Simulation summary

Within rev-vdW-DF2, Bi3SbTe6 (Pm, no. 6) is found to have a conventional cell volume of 343.6 Å³, a number of atoms in the cell of 10 and a volume per atom of 34.36 Å³.
Within modified Tersoff (force field), Si is found to have a conventional cell volume of 160.4 Å³ and a number of atoms in the cell of 8.
MgZr2O5 (Cmcm) was studied in r²SCAN+rVV10, where its conventional cell volume (Z = 4) equals 428.5 Å³.
W4Ta3Mo (Pm, no. 6) was studied in PET-OMat-S (machine-learned potential), where its conventional cell volume (Z = 1) equals 137.4 Å³ and its volume per atom equals 17.17 Å³.
LaInBiSb (P21/m, no. 11) was studied in r²SCAN+rVV10, where its conventional cell volume equals 243.1 Å³ and its number of atoms in the cell equals 8.
Within DFT-r2SCAN, hexagonal close-packed Tc is found to have a conventional cell volume of 28.41 Å³ and a number of atoms in the cell of 2.
LuAgPF (R3m, no. 160) was studied in PBE+D3(BJ), where its conventional cell volume (hexagonal axes) equals 196.5 Å³ and its number of atoms in the cell equals 12.
Hf2Ti2CN (Pm, no. 6) was studied in DFT-PBEsol, where its conventional cell volume (6 atoms) equals 83.96 Å³.
beta-Au2Al was studied in DFT-r2SCAN, where its conventional cell volume (30 atoms) equals 492.6 Å³ and its volume per atom equals 16.42 Å³.
Within HSE06+D3, F (R-3m, no. 166) (remark: doubtful: two programs disagree under rVV10) is found to have a conventional cell volume (hexagonal axes, 6 atoms) of 94.83 Å³ and a volume per atom of 15.80 Å³.
Co5Ge (P21/m) was studied in DFT-r2SCAN, where its conventional cell volume (Z = 2) equals 136.1 Å³.
Y5Hf (Cmmm, no. 65) was studied in DFT-r2SCAN, where its conventional cell volume (Z = 2) equals 371.5 Å³.